Calculated properties

formula; symmetry; method; calculated band gap of the junction's crystal, with spin-orbit coupling [eV]
chalcopyrite ZnSiAs2; I-42d; HSE06 with spin-orbit coupling, on the junction's k-mesh; 1.70